According to DFT-r2SCAN, monoclinic NbSrNa5P4 (Cc) has a unit cell volume (44 atoms) of 1101 Å³.

At the SCAN level, trigonal MgCa2S3 (P-3m1) shows a volume of the unit cell of 126.9 Å³ and a number of formula units Z of 1.

According to revPBE+D3(BJ), cubic Te (Pm-3m) has a volume of the conventional unit cell (1 atom) of 30.46 Å³ and a volume per atom of 30.46 Å³.

According to AM05, hexagonal LaSF (P6_3/mmc) has a cell volume V (Z = 2) of 114.1 Å³.

At the DFT-PBEsol level, Sc4C2SbP (P-6m2) shows a cell volume of 131.1 Å³, a number of atoms in the cell of 8 and a volume per atom of 16.39 Å³.

At the DFT-PBE level, tetragonal RhNi3Cs2As4 (P-4m2) shows a unit cell volume (10 atoms) of 238.6 Å³.

According to DFT-r2SCAN, orthorhombic In7Pd22V3 (Cmmm) has a cell volume V of 2022 Å³ and a number of atoms in the cell of 128.

At the DFT-r2SCAN level, tetragonal ZnCo (P4/nmm) shows a unit cell volume (Z = 2) of 48.88 Å³.

At the DFT-PBEsol level, orthorhombic Zn4SSe3 (Pmn2_1) shows a conventional cell volume of 345.3 Å³ and a number of atoms in the cell of 16.

According to DFT-PBEsol, tetragonal WSnTe8 (P422) has a unit-cell volume (10 atoms) of 325.1 Å³.

At the MACE-MPA-0 (machine-learned potential) level, trigonal AgInOTe (P3m1) (remark: doubtful: it relaxed to a cell whose proportions differ from the given one's by over 8%) shows a cell volume V (Z = 1) of 89.80 Å³.

At the DFT-PBEsol level, monoclinic Ru2LaKO6 (C2/m) shows a unit cell volume (Z = 2) of 334.5 Å³ and a volume per atom of 16.72 Å³.

At the PET-OMat-S (machine-learned potential) level, orthorhombic W2Ti2C3 (Imm2) shows a conventional cell volume (Z = 2) of 159.9 Å³.

At the DFT-PBE level, hexagonal CuRh (P-6m2) shows a volume of the conventional unit cell (Z = 1) of 26.56 Å³.

According to PET-OMat-S (machine-learned potential), YZrNi4Al2 (P-6m2) has a unit-cell volume (Z = 1) of 124.2 Å³ and a volume per atom of 15.53 Å³.

At the PET-OMAD-S+D3(BJ) (machine-learned potential) level, monoclinic Sn2Hf2Se3S5 (Cm) shows a unit cell volume of 526.9 Å³ and a number of formula units Z of 2.